formula & symmetry & functional & cohesive energy [eV atom⁻¹] \\
\hline
CoFeF6 & R-3 & r²SCAN & 4.20 \\